Crystal, Space group, Case, Method, Result
Hf5C4Se, R-3m, -, SevenNet-0 (machine-learned potential), elastic modulus C44 108.0 GPa; Poisson's ratio (Hill) 0.277; longitudinal wave velocity of the polycrystalline aggregate 5.392 km/s; polycrystalline transverse sound velocity 2.997 km/s; Debye temperature from elastic constants 414.1 K
CuNi2Ru3, P3m1, -, MACE-MPA-0 (machine-learned potential), elastic modulus C44 89.18 GPa; Poisson's ratio (Hill) 0.298; longitudinal wave velocity of the polycrystalline aggregate 5.881 km/s; polycrystalline transverse sound velocity 3.156 km/s; Debye temperature from elastic constants 448.4 K
Rh5Co, P4/mmm, -, MACE-MPA-0 (machine-learned potential), elastic modulus C44 172.0 GPa; Poisson's ratio (Hill) 0.279; longitudinal wave velocity of the polycrystalline aggregate 6.245 km/s; polycrystalline transverse sound velocity 3.458 km/s; Debye temperature from elastic constants 478.4 K
NaAgCdSeS, P3m1, 1 + 1 superlattice, PET-OMAD-S (machine-learned potential), elastic modulus C44 10.06 GPa; maximum zone-centre vibrational frequency of the computational cell 205.3 cm^-1; Poisson's ratio (Hill) 0.340; longitudinal wave velocity of the polycrystalline aggregate 3.200 km/s; polycrystalline transverse sound velocity 1.577 km/s; Debye temperature from elastic constants 187.4 K
Sn4AgAu2, R-3m, -, PET-MAD-S 1.6 (machine-learned potential), elastic modulus C44 14.56 GPa; Poisson's ratio (Hill) 0.395; longitudinal wave velocity of the polycrystalline aggregate 3.070 km/s; polycrystalline transverse sound velocity 1.281 km/s; Debye temperature from elastic constants 149.3 K
Sn2Ni2PdRh, P4mm, -, PET-OMat-S (machine-learned potential), elastic modulus C44 3.32 GPa; Poisson's ratio (Hill) 0.439
InAgGeS4, I-4, -, PBEsol, elastic modulus C44 22.45 GPa; Poisson's ratio (Hill) 0.306; longitudinal wave velocity of the polycrystalline aggregate 3.543 km/s; polycrystalline transverse sound velocity 1.873 km/s; Debye temperature from elastic constants 216.5 K
InLuOSe2, P4/nmm, -, MACE-MPA-0 (machine-learned potential), elastic modulus C44 21.24 GPa; Poisson's ratio (Hill) 0.330; longitudinal wave velocity of the polycrystalline aggregate 3.773 km/s; polycrystalline transverse sound velocity 1.900 km/s; Debye temperature from elastic constants 228.8 K